r²SCAN gives Fe5Sn in P-3m1 a magnetic moment of 13.17 μB/formula unit. M06-SX predicts that CaMnSn in P4/nmm has a magnetic moment of 0.00 μB/formula unit. HSE06+D3 gives Ni2O(SO4)2·9H2O in P1 (remark: the magnetic order is undecided) a magnetic moment of 2.0 μB/formula unit. r²SCAN gives MgIr2Al in P4/mmm a magnetic moment of 0.00 μB/formula unit. r²SCAN gives MgCN2 in I-42d a magnetic moment of 0.00 μB/formula unit. PBEsol gives PrFeGe3 in I4mm a magnetic moment of 1.70 μB/formula unit. r2SCAN+U gives CuFeO3 in Pnma a magnetic moment of 0.00 μB/formula unit. r²SCAN predicts that TlNi3ScHf3Te8 in P3m1 has a magnetic moment of 0.00 μB/formula unit. vdW-DF2 predicts that La2CrMoO8 in C2 (remark: another spin order may be lower) has a magnetic moment of 1.91 μB/formula unit. r²SCAN predicts that Ba3LaTi2O9 in P-3m1 has a magnetic moment of 1.00 μB/formula unit. r2SCAN+rVV10 gives BaRhCu in Imma a magnetic moment of 0.00 μB/formula unit. PBEsol gives GdAu2Li in Fm-3m (remark: another spin order may be lower) a magnetic moment of 7.30 μB/formula unit.